[DFT (r2SCAN)] NiMnSbO6 in P4_2nm: E_hull (compound itself excluded from the hull) = 48 meV per atom, N(EF) = 0.09 per eV per atom
[SCAN] tetragonal CsHF2: cell volume per atom = 17.9 Å^3/atom
[DFT (PBEsol)] CaEr6Ir2Po2 in Imm2, compare: mixture (remark: 4f moments left out): highest PBEsol on-site magnetic moment = 0.00 Bohr magnetons
[DFT (r2SCAN)] Hg2Co3O7 in Cm: density = 6.11 g/cm3, E_hull (compound itself excluded from the hull) = 39 meV per atom, cohesive energy of the solid = 3.84 eV atom⁻¹, N(EF) = 0.17 per eV per atom